According to DFT (r2SCAN), the Mn-Ru-Al compound MnRu3Al4 in I4/mmm, no. 139 has a unit-cell volume of 215.2 Å³, a number of formula units Z of 2 and a volume per atom of 13.45 Å³. According to DFT (r2SCAN), the Ni-Ir-Be compound NiIrBe in I4mm, no. 107 has a unit cell volume (Z = 2) of 64.80 Å³.